1. 3C-silicon carbide [F-43m], boron–aluminum defect pair (B_C–Al_Si): r²SCAN (0/−1) charge transition level above the VBM 0.64 eV, (−1/−2) charge transition level above the VBM 1.69 eV
2. amorphous Sc40O60, titanium substitutional on scandium (Ti_Sc), avg. over sites: HSE06 (remark: this method failed its lab check; a learned potential made the glass) (+1/0) charge transition level above the VBM 3.69 eV, (+1/0) charge transition level below the CBM 1.80 eV, (0/−1) charge transition level above the VBM 4.82 eV, (0/−1) charge transition level below the CBM 0.66 eV
3. InCdPSe [R3m], selenium vacancy (V_Se): HSE06 (+2/0) charge transition level above the VBM 0.86 eV, (+2/0) charge transition level below the CBM 0.50 eV
4. boron carbide [Cm], hydrogen substitutional on carbon (H_C), 2a site at (0.57, 0, 0.92): r2SCAN with HSE06 band edges (+1/0) charge transition level above the VBM 0.45 eV, (+1/0) charge transition level below the CBM 3.35 eV, (0/−1) charge transition level above the VBM 1.12 eV, (0/−1) charge transition level below the CBM 2.68 eV
5. GaLaTe2 [P2_1/m], fluorine substitutional on tellurium (F_Te), Wyckoff 2e, x = 0.7, y = 0.25, z = 0.42: r2SCAN+rVV10 with HSE06 band edges (remark: further charges may be stable) (+1/−1) charge transition level above the VBM 1.12 eV, (+1/−1) charge transition level below the CBM 0.40 eV
6. AlInP2 [P-4m2], aluminum interstitial (Al_i): r2SCAN with HSE06 band edges (remark: further charges may be stable) (+3/+2) charge transition level above the VBM 1.04 eV, (+3/+2) charge transition level below the CBM 1.23 eV, (+2/+1) charge transition level above the VBM 1.43 eV, (+2/+1) charge transition level below the CBM 0.84 eV, (+1/−1) charge transition level above the VBM 2.03 eV, (+1/−1) charge transition level below the CBM 0.24 eV
7. TlAlGeS3 [P21/m], S on Al's site: HSE06 (0/−1) charge transition level above the VBM 0.01 eV, (0/−1) charge transition level below the CBM 1.10 eV
8. molybdic oxide [Pna2_1], sulfur substitutional on oxygen (S_O), 4a site at (0.2, 0.29, 0.46): r2SCAN with HSE06 band edges (remark: further charges may be stable) (+4/+2) charge transition level above the VBM 2.37 eV, (+4/+2) charge transition level below the CBM 0.71 eV, (+2/0) charge transition level above the VBM 2.46 eV, (+2/0) charge transition level below the CBM 0.62 eV
9. calcium metaphosphate [Cc], fluorine substitutional on oxygen (F_O), 4a site at (0.16, 0.22, 0.65): r2SCAN with HSE06 band edges (+1/−1) charge transition level above the VBM 4.44 eV, (+1/−1) charge transition level below the CBM 3.26 eV
10. indium gallium zinc oxide [R3m], lithium substitutional on gallium (Li_Ga): HSE06 (−1/−2) charge transition level above the VBM 1.59 eV, (−1/−2) charge transition level below the CBM 1.44 eV
11. antifluorite beryllium carbide, nitrogen substitutional on carbon (N_C): DD-RSH-CAM (+1/0) charge transition level above the VBM 2.05 eV, (+1/0) charge transition level below the CBM 0.02 eV
12. HgMg3O4 [Cmmm], lanthanum substitutional on mercury (La_Hg): HSE06 (+1/0) charge transition level above the VBM 2.15 eV, (+1/0) charge transition level below the CBM 0.00 eV
13. orthorhombic BiSbSe3 [Pnma], Se on Sb's site: DD-RSH-CAM (+1/0) charge transition level above the VBM 0.74 eV, (+1/0) charge transition level below the CBM 0.54 eV, (0/−1) charge transition level above the VBM 0.94 eV, (0/−1) charge transition level below the CBM 0.34 eV
14. half-Heusler PdYSb, selenium substitutional on antimony (Se_Sb): r2SCAN with HSE06 band edges (+1/0) charge transition level above the VBM 0.41 eV, (+1/0) charge transition level below the CBM 0.03 eV
15. Pb2BO3Br [P321], nitrogen substitutional on oxygen (N_O): r2SCAN with HSE06 band edges (+1/0) charge transition level above the VBM 0.48 eV, (+1/0) charge transition level below the CBM 3.81 eV, (0/−1) charge transition level above the VBM 1.55 eV, (0/−1) charge transition level below the CBM 2.74 eV
16. MgNa2Si5O12 pyroxene, phosphorus substitutional on silicon (P_Si), on the 4g position, fractional coordinates 0.2, 0.34, 0.46: HSE06 (+1/−1) charge transition level above the VBM 5.64 eV, (+1/−1) charge transition level below the CBM 1.36 eV